First-principles data

At the DFT-r2SCAN level, PbBiNi2O6 (R3) shows a cell volume V (hexagonal axes) of 354.3 Å³ and a number of atoms in the cell of 30. At the DFT-r2SCAN level, Sr2IrPdN2 (Pmmm) shows a cell volume V (Z = 1) of 111.9 Å³ and a volume per atom of 18.64 Å³. At the PET-OMat-S (machine-learned potential) level, HfZr3N4Se2 (Cm) shows a cell volume V of 307.8 Å³, a number of formula units Z of 2 and a volume per atom of 15.39 Å³. According to DFT-r2SCAN, Ba2Nb7O10 (I4/mmm) has a cell volume V of 527.4 Å³ and a number of formula units Z of 2. According to DFT-r2SCAN, LiAgLu2Te4 (P2/m) has a cell volume V (Z = 1) of 223.3 Å³. At the rigid-ion Morse (force field) level, MgZnSnO4 (Imma) shows a cell volume V of 321.0 Å³, a number of atoms in the cell of 28 and a volume per atom of 11.46 Å³. According to DFT-PBEsol, WNi12Sn2Te2 (Amm2) has a cell volume V of 944.5 Å³ and a number of formula units Z of 4. At the r2SCAN+rVV10 level, CrHfTiO7 (R-3m) shows a cell volume V (hexagonal axes, 60 atoms) of 847.2 Å³. At the DFT-r2SCAN level, SrEuNi4P4 (P4/mmm) shows a cell volume V (10 atoms) of 157.7 Å³ and a volume per atom of 15.77 Å³. At the PET-OMAD-S (machine-learned potential) level, MgZn2O3 (Cm) shows a cell volume V (Z = 4) of 284.3 Å³. According to PET-OMAD-S (machine-learned potential), CoAl4 (I4/mmm) has a cell volume V (10 atoms) of 141.6 Å³. According to r2SCAN+rVV10, CdS (P3_221) (remark: doubtful) has a cell volume V of 120.5 Å³ and a number of formula units Z of 3. According to DFT-PBEsol, CdZnS2 (P-6m2) has a cell volume V of 86.11 Å³, a number of atoms in the cell of 4 and a volume per atom of 21.53 Å³. According to DFT-r2SCAN, Ho8CoCu8Pb7 (Fmm2) has a cell volume V (96 atoms) of 2065 Å³. At the DFT-r2SCAN level, RbY4Ge5 (Cmcm) shows a cell volume V of 1094 Å³ and a number of formula units Z of 4. At the DFT-PBEsol level, Ca2Al3Ga5 (Pm) shows a cell volume V of 197.8 Å³ and a number of formula units Z of 1. At the r2SCAN+rVV10 level, Fr2KAs (P6_3/mmc) shows a cell volume V of 362.5 Å³ and a number of atoms in the cell of 8. According to DFT-PBEsol, η-AuSn4 (Ccce) has a cell volume V of 495.9 Å³, a number of formula units Z of 4 and a volume per atom of 24.80 Å³. According to BEEF-vdW, AuLi (Pmma) (remark: doubtful: it relaxed to a cell whose proportions differ from the given one's by over 8%) has a cell volume V (4 atoms) of 63.42 Å³. According to r2SCANh, Ca3VN3 (Cmcm) has a cell volume V of 441.3 Å³ and a number of atoms in the cell of 28. According to PET-OMat-S (machine-learned potential), Mn2Ru2PdPt5Ni6 (Fmm2) has a cell volume V of 858.9 Å³, a number of formula units Z of 4 and a volume per atom of 13.42 Å³. According to PET-MAD-S 1.6 (machine-learned potential), LiCaGa2 (F-43m) has a cell volume V of 302.2 Å³ and a number of atoms in the cell of 16. At the MACE-MPA-0 (machine-learned potential) level, Sc3BiO6 (R3) shows a cell volume V (hexagonal axes, 30 atoms) of 393.2 Å³. According to SevenNet-0 (machine-learned potential), GaAs (P63/mmc) has a cell volume V of 79.17 Å³ and a number of atoms in the cell of 4.